{"formula": "MgGa₆Sn₂", "sg": "C2/m, No. 12", "xc": "r2SCAN meta-GGA", "electric field gradient (EFG) V_zz at magnesium nuclei [×10²¹ V/m²]": 0.59, "asymmetry parameter η of the Mg EFG tensor": 0.91, "magnitude of e²qQ/h at the Mg site [MHz]": 2.84, "highest NQR transition frequency for Mg [MHz]": 0.761, "electric field gradient (EFG) V_zz at tin nuclei [×10²¹ V/m²]": -5.36, "asymmetry parameter η of the Sn EFG tensor": 0.69}
{"formula": "SrPt₂Ge₂", "sg": "P4/nmm, No. 129", "xc": "r2SCAN meta-GGA", "electric field gradient (EFG) V_zz at strontium nuclei [×10²¹ V/m²]": 0.97, "asymmetry parameter η of the Sr EFG tensor": 0.00, "magnitude of e²qQ/h at the Sr site [MHz]": 7.16, "highest NQR transition frequency for Sr [MHz]": 1.19}
{"formula": "LaPtAuCd₂", "sg": "I4mm, No. 107", "xc": "r2SCAN meta-GGA", "electric field gradient (EFG) V_zz at lanthanum nuclei [×10²¹ V/m²]": 11.2, "asymmetry parameter η of the La EFG tensor": 0.00, "magnitude of e²qQ/h at the La site [MHz]": 55.7, "highest NQR transition frequency for La [MHz]": 11.9, "electric field gradient (EFG) V_zz at cadmium nuclei [×10²¹ V/m²]": -4.49, "asymmetry parameter η of the Cd EFG tensor": 0.61}
{"formula": "NbCrGe", "sg": "Pnma", "xc": "r2SCAN meta-GGA", "electric field gradient (EFG) V_zz at niobium nuclei [×10²¹ V/m²]": 3.16, "asymmetry parameter η of the Nb EFG tensor": 0.79, "magnitude of e²qQ/h at the Nb site [MHz]": 24.5, "highest NQR transition frequency for Nb [MHz]": 3.87, "electric field gradient (EFG) V_zz at chromium nuclei [×10²¹ V/m²]": 2.15, "asymmetry parameter η of the Cr EFG tensor": 0.46}
{"formula": "La₃Pt₇Ag₂", "sg": "R-3m, No. 166", "xc": "r2SCAN meta-GGA", "electric field gradient (EFG) V_zz at silver nuclei [×10²¹ V/m²]": -13.1, "asymmetry parameter η of the Ag EFG tensor": 0.00}
{"formula": "SrGeTeO₆", "sg": "P-31c, No. 163", "xc": "r2SCAN meta-GGA", "electric field gradient (EFG) V_zz at strontium nuclei [×10²¹ V/m²]": -5.90, "asymmetry parameter η of the Sr EFG tensor": 0.00, "magnitude of e²qQ/h at the Sr site [MHz]": 43.5, "highest NQR transition frequency for Sr [MHz]": 7.26, "electric field gradient (EFG) V_zz at germanium nuclei [×10²¹ V/m²]": 1.16, "asymmetry parameter η of the Ge EFG tensor": 0.00}
{"formula": "BaTa₂O₆ (barium metatantalate)", "sg": "C2/m, No. 12", "xc": "r2SCAN meta-GGA", "electric field gradient (EFG) V_zz at barium nuclei [×10²¹ V/m²]": -9.74, "asymmetry parameter η of the Ba EFG tensor": 0.80, "magnitude of e²qQ/h at the Ba site [MHz]": 55.6, "highest NQR transition frequency for Ba [MHz]": 30.6, "electric field gradient (EFG) V_zz at tantalum nuclei [×10²¹ V/m²]": -13.7, "asymmetry parameter η of the Ta EFG tensor": 0.93}
{"formula": "Pt₃CuB", "sg": "R-3m, No. 166", "xc": "r2SCAN meta-GGA", "electric field gradient (EFG) V_zz at copper nuclei [×10²¹ V/m²]": 2.58, "asymmetry parameter η of the Cu EFG tensor": 0.00, "magnitude of e²qQ/h at the Cu site [MHz]": 13.7, "highest NQR transition frequency for Cu [MHz]": 6.86, "asymmetry parameter η of the B EFG tensor": 0.00}
{"formula": "Hf2Zr2Ni2In5", "sg": "P2/m", "xc": "r2SCAN meta-GGA", "electric field gradient (EFG) V_zz at hafnium nuclei [×10²¹ V/m²]": -10.9, "asymmetry parameter η of the Hf EFG tensor": 0.77, "magnitude of e²qQ/h at the Hf site [MHz]": 889, "highest NQR transition frequency for Hf [MHz]": 178, "electric field gradient (EFG) V_zz at zirconium nuclei [×10²¹ V/m²]": 5.74, "asymmetry parameter η of the Zr EFG tensor": 0.89}
{"formula": "Sc₂Mo₃Si₄", "sg": "Pnma, No. 62", "xc": "r2SCAN meta-GGA", "electric field gradient (EFG) V_zz at scandium nuclei [×10²¹ V/m²]": -1.04, "asymmetry parameter η of the Sc EFG tensor": 0.84, "magnitude of e²qQ/h at the Sc site [MHz]": 5.51, "highest NQR transition frequency for Sc [MHz]": 1.09}
{"formula": "Ca₃TaAs₃O", "sg": "Pnma, No. 62", "xc": "r2SCAN meta-GGA", "electric field gradient (EFG) V_zz at tantalum nuclei [×10²¹ V/m²]": -11.9, "asymmetry parameter η of the Ta EFG tensor": 0.88, "magnitude of e²qQ/h at the Ta site [MHz]": 910, "highest NQR transition frequency for Ta [MHz]": 179, "electric field gradient (EFG) V_zz at oxygen nuclei [×10²¹ V/m²]": 0.136, "asymmetry parameter η of the O EFG tensor": 0.96}
{"formula": "Ca₆In₂NSe", "sg": "Fm-3m, No. 225", "xc": "r²SCAN+rVV10", "electric field gradient (EFG) V_zz at calcium nuclei [×10²¹ V/m²]": -6.41, "asymmetry parameter η of the Ca EFG tensor": 0.00, "magnitude of e²qQ/h at the Ca site [MHz]": 6.32, "highest NQR transition frequency for Ca [MHz]": 1.35, "electric field gradient (EFG) V_zz at indium nuclei [×10²¹ V/m²]": 0.083, "asymmetry parameter η of the In EFG tensor": 0.00}
{"formula": "NaCdInCl₆", "sg": "P-31c, No. 163", "xc": "r²SCAN+rVV10", "electric field gradient (EFG) V_zz at sodium nuclei [×10²¹ V/m²]": -0.056, "asymmetry parameter η of the Na EFG tensor": 0.00, "magnitude of e²qQ/h at the Na site [MHz]": 0.141, "highest NQR transition frequency for Na [MHz]": 0.071, "electric field gradient (EFG) V_zz at cadmium nuclei [×10²¹ V/m²]": 1.30, "asymmetry parameter η of the Cd EFG tensor": 0.00}
{"formula": "C₁₃H₁₁BrN₂O", "sg": "P-1, No. 2", "xc": "r²SCAN+rVV10", "electric field gradient (EFG) V_zz at oxygen nuclei [×10²¹ V/m²]": 13.3, "asymmetry parameter η of the O EFG tensor": 0.43, "magnitude of e²qQ/h at the O site [MHz]": 8.24, "highest NQR transition frequency for O [MHz]": 2.39, "electric field gradient (EFG) V_zz at bromine nuclei [×10²¹ V/m²]": 74.4, "asymmetry parameter η of the Br EFG tensor": 0.04}
{"formula": "K₂AcPuO₆", "sg": "P2₁/c, No. 14", "xc": "r²SCAN+U", "electric field gradient (EFG) V_zz at potassium nuclei [×10²¹ V/m²]": -1.03, "asymmetry parameter η of the K EFG tensor": 0.90, "magnitude of e²qQ/h at the K site [MHz]": 1.51, "highest NQR transition frequency for K [MHz]": 0.849, "electric field gradient (EFG) V_zz at actinium nuclei [×10²¹ V/m²]": 2.99, "asymmetry parameter η of the Ac EFG tensor": 0.56}
{"formula": "BaCo₂P₂", "sg": "P3₂21, No. 154", "xc": "r2SCAN meta-GGA", "electric field gradient (EFG) V_zz at barium nuclei [×10²¹ V/m²]": 9.03, "asymmetry parameter η of the Ba EFG tensor": 0.51, "magnitude of e²qQ/h at the Ba site [MHz]": 51.5, "highest NQR transition frequency for Ba [MHz]": 26.9, "electric field gradient (EFG) V_zz at phosphorus nuclei [×10²¹ V/m²]": 1.77, "asymmetry parameter η of the P EFG tensor": 0.77}